Simulation summary

Ca4F4STe (space group #65) | DFT (PBEsol) | cell volume V 354.8 Å³ | number of formula units Z 2
Ba2O18Te3V4 (space group #15) | vdW-DF2 | unit cell volume (Z = 4) 1783 Å³ | volume per atom 16.51 Å³